Computed values

DFT (r2SCAN) predicts that Cu1 La1 S1 Se1 (P2_1/c) has a distance to the convex hull of 0.0 meV/atom, a cohesive energy (E_coh) of 4.97 eV per atom and a ρ_calc of 5.98 g/cc.
DFT (r2SCAN) gives N4 Sc1 V1 Zr2 (I4/mmm) a formation energy per atom of -1.84 eV per atom.
hybrid DFT (HSE06) gives Cl2 I1 Nb1 O1 (C2) a computed energy band gap of 2.03 eV.
r2SCAN and r2SCAN+rVV10 gives Al5 Sb3 Te3 (Pmm2) (remark: signs depend on the cell's orientation) an electrooptic constant r13 of -2.48 pm/V, an electrooptic constant r51 of -2.44 pm/V, an electrooptic constant r42 of 1.97 pm/V, an electrooptic constant r23 of 1.90 pm/V and an electrooptic constant r33 of -0.93 pm/V.
DFT (r2SCAN) predicts that Ag4 Mg1 Y3 (P4/mmm) has an absorptive part ε2 of the interband dielectric function averaged from 800 to 2500 nm of 31.
DFT (PBEsol) gives F1 Li1 S1 Sr1 (P4/nmm) a GH of 34.26 GPa, a polycrystalline Young's modulus (Hill) of 84.95 GPa, a C11 of 116.8 GPa, a C12 of 19.57 GPa and a C13 of 35.89 GPa.
DFT (r2SCAN) gives Nd4 O7 Se3 Si2 (I4_1/amd) (at a temperature of 600 K) a κ_lat (a axis) of 0.94 W m⁻¹ K⁻¹, a κ_lat (b axis) of 0.94 W m⁻¹ K⁻¹ and a LTC along the c-axis of 0.70 W m⁻¹ K⁻¹.
DFT (r2SCAN) predicts that a Eu1 Ge1 Zn1(10-10) slab (P6_3/mmc) (terminated by a half-occupied layer of Eu over ZnGe) has a change in distance of the outermost Eu atoms from the slab midplane on relaxation of 0.07 angstrom.
rev-vdW-DF2 gives Ge1 Sb1 Te3 (R3m) ((0001)-plane biaxial strain: +3%) a computed energy band gap of 0.00 eV.
MS-PBEl gives Ag1 B1 Pt2 (Cmmm) (remark: doubtful: it includes the strain energy of another functional's geometry) a formation energy per atom of -0.01 eV per atom.
DFT (r2SCAN) gives CaAl2As2O7 (R32) a maximum polar-mode LO frequency ωLO of 1081 cm^-1.
HSE06+SOC predicts that hole carriers in ordered CdTe0.75Se0.25 (R3m) has a maximum PF/τ at 300 K with a Seebeck coefficient of at least 100 μV/K in magnitude of 2.8 ×10¹⁰ W/(m K² s), a maximum PF/τ at 600 K with a Seebeck coefficient of at least 100 μV/K in magnitude of 8.3 ×10¹⁰ W/(m K² s) and a maximum PF/τ at 900 K with a Seebeck coefficient of at least 100 μV/K in magnitude of 21 ×10¹⁰ W/(m K² s).
DFT (r2SCAN) predicts that Al6 Cu6 Mg1 (Immm) has an elastic constant C44 of 47.7 GPa, an elastic constant C55 of 58.6 GPa and an elastic constant C66 of 52.3 GPa.
DFT (r2SCAN) gives SrEuH2Br2 (P4mm) an average QTAIM atomic volume of Sr of 18.5 Å^3, an average QTAIM atomic volume of Eu of 20.3 Å^3, an average QTAIM atomic volume of H of 11.0 Å^3 and an average QTAIM atomic volume of Br of 33.4 Å^3.
r2SCAN with HSE06 band edges predicts that a missing O atom (VO) in ordered Mg0.75Zn0.25O (P-43m) (in the growth environment that most promotes this defect) (remark: further charges may be stable) has a defect formation energy at the valence band maximum (q = +2) of -2.22 eV, a defect formation energy at the valence band maximum (q = +1) of -0.16 eV and a defect formation energy at the valence band maximum (q = 0) of 2.55 eV.
r2SCAN+rVV10 predicts that face-centered cubic Al (111)/rhombohedral SrSn2As2 (0001) has an interface separation energy of 0.655 J m⁻², a minimum distance across the interface d_min of 2.81 angstrom and a contact potential difference (CPD) of 0.333 eV.
DFT (LDA) gives Mo1 N2 Zn1 (P6_3/mmc) ((0001)-plane biaxial strain: +0.5%) an average volume per atom of 9.6 Å^3/atom.
r2SCAN+U predicts that Ag2 Fe1 Np1 O6 (C2/m) has an electric field gradient Vzz at Ag of -3.81 ×10²¹ V/m², a η of the EFG at Ag of 0.34, an electric field gradient Vzz at Fe of 0.48 ×10²¹ V/m² and a η of the EFG at Fe of 0.66.
DFT (r2SCAN) predicts that BaLa2CrN4 (Cmcm) has an absolute value of eQV_zz/h at the lanthanum nucleus of 17.8 MHz, a highest La NQR frequency of 3.80 MHz, an electric field gradient Vzz at Cr of -4.66 ×10²¹ V/m², a η of the EFG at Cr of 0.44, an absolute value of eQV_zz/h at the chromium nucleus of 16.9 MHz and a highest Cr NQR frequency of 8.72 MHz.
DFT (PBEsol) predicts that hexagonal-diamond Ge ((11-20)-plane biaxial strain: +1.2%) has a strain energy of 3.111 meV/atom and an average in-plane normal stress (+ tensile, − compressive) of 1.838 GPa.
DFT (r2SCAN) predicts that C3 O2 Y8 (C2/m) has a Re(ε) at 633 nm of 4.3 and an imaginary dielectric function ε2(633 nm) of 10.
r2SCAN+U predicts that Ba3 Fe2 O8 Y1 (P-3m1) has a density of states at the Fermi level of 0.70 per eV per atom.
r2SCAN+U gives K4 La3 O8 Pu1 (R-3m) a distance to the convex hull of 2 meV/atom and a ρ_calc of 5.36 g/cc.
DFT (r2SCAN) gives Ga3 Pd1 Sc2 (Fmmm) a hyperbolic window width of 0.00 eV and an absorptive part ε2 of the interband dielectric function averaged from 800 to 2500 nm of 21.
r2SCAN+U predicts that a Cu3 Er1 Fe4 O12(211) slab (Im-3) (terminated by ErFeO2 (out of ErCuFe2O2) over O and O and, on the other side, terminated by O over CuFe (out of ErCuFe2O2) and O) has an averaged surface energy E_surf of 1.40 J m⁻², a position of filled surface states above the valence band edge of 0.25 eV, a depth of empty surface states below the conduction band minimum of 0.42 eV and a mean surface stress (fxx + fyy)/2 (tension positive) of 0.7 N/m.
r2SCAN+SOC gives a neutral W vacancy in Ta2WN3 (P-6m2) (24-atom cell) an average DOS within approximately ±0.4 eV of the Fermi level of 0.257 states/eV per atom.
r2SCAN+rVV10 gives amorphous Si–Ca–O–N (29.8 at.% Si, 6.1 at.% Ca, 60.9 at.% O and 3.2 at.% N) (remark: a learned potential made the glass) a volumetric mass density of 2.479 g/cc, a Young's modulus E of 73.580 GPa, an average cation coordination number of 4.279, an average bond length d_avg of 1.805 angstrom and a formation energy of -2.927 eV per atom.
HSEsol gives a F3 In1 Tl1(100) slab (I4/mmm) (film thickness 6.5 Å) a computed energy band gap of 2.91 eV.
r2SCAN+rVV10 gives Cs3BP2 (C2/c) an electron density-of-states effective mass of 1.2 m₀, a conduction-band effective DOS at 300 K of 3.4e+19 cm⁻³, an E_CB2 − E_CB1 of 0.25 eV, a mh* of 3.8 m₀, a m*_DOS,h of 8.3 m₀ and an effective valence band density of states (300 K) of 6e+20 cm⁻³.
DFT (r2SCAN) predicts that C4 La2 Ni2 Pt1 Sc1 (P2_1/c) has a ρ_calc of 7.34 g/cc, a cohesive energy (E_coh) of 6.21 eV per atom and a Fermi-level density of states of 0.308 per eV per atom.
DFT (r2SCAN) gives Ag2 Ba2 In1 (P4/mbm) an electric field gradient Vzz at Ba of -3.80 ×10²¹ V/m², a η of the EFG at Ba of 0.99, an absolute value of eQV_zz/h at the barium nucleus of 21.7 MHz, a highest Ba NQR frequency of 12.5 MHz, an electric field gradient Vzz at Ag of 10.3 ×10²¹ V/m² and a η of the EFG at Ag of 0.28.
r2SCAN shifted to the HSE06 gap gives Na3Y2ScO6 (C2/m) a direct absorption edge (α = 1 μm⁻¹) of 6.42 eV, a computed absorption onset energy minus bandgap of 0.37 eV, a direct absorption edge (α = 10 μm⁻¹) of 6.50 eV, a direct contribution to the absorption coefficient at 589 nm of 0.00 per μm and a maximum theoretical PV efficiency for a 0.5-micrometer-thick absorber (direct absorption only) of 0.0 %.